First-principles data

PtGe2 (Pnnm, #58)
functional: DFT (r2SCAN)
absorption of a small sphere in water (400 to 700 nm): 8.0 μm²/μm³
absorption of a small sphere in water (700 to 1350 nm): 6.8 μm²/μm³

Y3MgC4 (Immm, #71)
functional: DFT (r2SCAN)
absorption of a small sphere in water (400 to 700 nm): 25 μm²/μm³
absorption of a small sphere in water (700 to 1350 nm): 8.1 μm²/μm³

Ag2HgSiTe2Se2 (C2, #5)
functional: HSE06 with spin–orbit coupling
undoped conductivity over relaxation time (600 K): 0.00058 ×10¹⁸ per Ω m s
undoped conductivity over relaxation time (900 K): 0.021 ×10¹⁸ per Ω m s

K2SnSeS (P21/m)
functional: r2SCAN+rVV10
nearest neighbours (Sn–S): 2.47 Å
nearest neighbours (Sn–Se): 2.71 Å
nearest neighbours (K–S): 3.03 Å

beta-Ga2O3, indium-iron pair (InGa–FeGa)
functional: DFT (r2SCAN)
binding energy (positive if they attract) (Fe_Ga(+1) + In_Ga(0) → Fe_Ga–In_Ga(+1)): 0.00 eV
binding energy (positive if they attract) (Fe_Ga(0) + In_Ga(0) → Fe_Ga–In_Ga(0)): 0.00 eV
binding energy (positive if they attract) (Fe_Ga(-1) + In_Ga(0) → Fe_Ga–In_Ga(-1)): 0.02 eV

Ba2MgSe3 (Pnma), at 300 K
functional: r2SCAN+rVV10
lattice thermal conductivity within one 100 nm grain (a): 1.2 W/(m K)
lattice thermal conductivity within one 100 nm grain (b): 2.0 W/(m K)
lattice thermal conductivity within one 100 nm grain (c): 0.91 W/(m K)

TaNb2W3 (P4/mmm)
functional: optB88-vdW
volume: 17.0 Å³/atom

film of TlAlF4 (001) on AlN (11-20)
functional: r2SCAN+rVV10
work of separation: 0.42 J/m²
shortest distance across: 2.56 Å
interface dipole: -0.50 eV

CsMgBr3 (P63/mmc, #194)
functional: r2SCAN and r2SCAN+rVV10
static dielectric constant: 6.8

TaV2Te6 (C2/m)
functional: r2SCAN+rVV10
elastic constant (C46): 11.7 GPa

SrIrPdGa2 (P4/nmm, #129)
functional: DFT (r2SCAN)
nearest neighbours (Ir–Ga): 2.49 Å
nearest neighbours (Pd–Ga): 2.54 Å
nearest neighbours (Sr–Ir): 3.26 Å

NaInAsH (P63mc)
functional: hybrid DFT (HSE06)
volume: 21.5 Å³/atom